PBEsol predicts that W₄CoAl₃ (space group Cm, monoclinic) has a cell volume of 232.8 Å³, a number of atoms in the cell of 16 and a volume per atom of 14.55 Å³.

r2SCAN+rVV10 predicts that Ta2ReMoP4 (space group Pmm2) has a volume of the conventional unit cell of 118.9 Å³ and a number of formula units Z of 1.

PBEsol gives ordered InAs₀.₂₅Sb₀.₇₅ (space group Pmm2, orthorhombic) a cell volume (8 atoms) of 263.6 Å³.

PBE predicts that NbVS₅ (space group Pmn2₁, orthorhombic) has a unit cell volume (14 atoms) of 431.2 Å³.

PBEsol gives ordered Hf₀.₈Zr₀.₂Fe (space group P4/mmm, tetragonal) a unit cell volume (10 atoms) of 150.4 Å³.

SevenNet-l3i5 (machine-learned potential) gives LaGaGe (space group I4₁md, tetragonal) a unit-cell volume of 283.3 Å³ and a number of atoms in the cell of 12.

r2SCAN+rVV10 predicts that Ag₃As₂ (space group P-1, triclinic) has a unit cell volume of 1514 Å³ and a number of atoms in the cell of 80.

PET-OMat-S (machine-learned potential) gives Ga₃AlPAs₃ (space group Pmm2, orthorhombic) a unit cell volume (8 atoms) of 183.9 Å³.

rigid-ion Morse (force field) predicts that TiSi3O8 (space group P2/m) has a unit-cell volume (12 atoms) of 106.1 Å³ and a volume per atom of 8.844 Å³.

r2SCAN gives SrCuAl₂ (space group Cmcm, orthorhombic) a unit cell volume of 347.0 Å³ and a number of atoms in the cell of 16.

r2SCAN gives TiCoSn (space group P6₃/mmc, hexagonal) a volume of the unit cell of 92.21 Å³ and a number of formula units Z of 2.

r2SCAN predicts that Li2Y14SnSi15 (space group Pmm2) has a cell volume V (32 atoms) of 693.8 Å³.

r2SCAN gives A15 Nb₃Pb a unit cell volume (Z = 2) of 153.3 Å³ and a volume per atom of 19.16 Å³.

MACE-MPA-0 (machine-learned potential) gives GdNi₂P₂ (space group I4/mmm, tetragonal) a unit cell volume of 143.7 Å³ and a number of formula units Z of 2.

PBEsol predicts that Si₂As₂O (space group Cmc2₁, orthorhombic) has a unit cell volume of 395.0 Å³ and a number of formula units Z of 4.

PBEsol predicts that Mg₂Zr₂PdAuIn₂ (space group P-4m2, tetragonal) has a unit cell volume (8 atoms) of 154.6 Å³ and a volume per atom of 19.32 Å³.

LDA predicts that L21 TiPd₂Sn has a cell volume (Z = 4) of 253.8 Å³.

WC predicts that TiHfCN (space group R3m, rhombohedral) has a cell volume (hexagonal axes) of 130.4 Å³ and a number of formula units Z of 3.

r2SCAN+SOC gives K₂TaAlO₆ (space group Fm-3m, cubic) a cell volume of 476.1 Å³ and a number of formula units Z of 4.

BEEF-vdW predicts that CsAlSe₃ (space group Cc, monoclinic) has a unit-cell volume of 721.5 Å³ and a number of formula units Z of 4.

LDA predicts that LaFe₂Ge₂ (space group I4/mmm, tetragonal) has a unit cell volume of 163.3 Å³ and a number of atoms in the cell of 10.

rVV10 predicts that GeS (space group F-43m) has a volume of the conventional unit cell (Z = 4) of 228.3 Å³.

r2SCAN gives SrZn₂ (space group P-62m, hexagonal) a unit cell volume (Z = 3) of 215.7 Å³.

r2SCAN gives Ti₄TaC₄ (space group I4/m, tetragonal) a unit cell volume of 205.9 Å³ and a number of atoms in the cell of 18.

PBE gives Ac2Cu (space group R-3m) a volume of the conventional unit cell (hexagonal axes, Z = 6) of 646.0 Å³.

PBEsol gives Ca₃Ag₃As₂P (space group P-62c, hexagonal) a cell volume (Z = 2) of 362.8 Å³ and a volume per atom of 20.16 Å³.

PBEsol gives Ag2InGaSe4 (space group I-4) a volume of the unit cell of 412.5 Å³ and a number of formula units Z of 2.

r2SCAN+rVV10 gives LuRuGe (space group Pnma, orthorhombic) a unit cell volume (Z = 4) of 211.3 Å³.

r2SCAN gives Ti2CuSn (space group P4/mmm) a conventional cell volume of 66.72 Å³, a number of formula units Z of 1 and a volume per atom of 16.68 Å³.

PBEsol predicts that HgGa₄As₄Se (space group R3m, rhombohedral) has a cell volume V (hexagonal axes, Z = 3) of 712.5 Å³.

r2SCAN+rVV10 gives PbMn2O3(CO3) (space group P-1) a volume of the unit cell (Z = 2) of 225.4 Å³.

optPBE-vdW predicts that Sc₂Si (space group P-3m1, trigonal) has a cell volume (3 atoms) of 74.09 Å³.